Computed values

## CsMgPuS3 (space group Cmcm)
r2SCAN+rVV10 results
total magnetization per formula unit: 0.00 μB

## Cs3Tl3CuBr8 (space group C2/m)
r2SCAN+rVV10 results
total magnetic moment per formula unit: 0.00 μB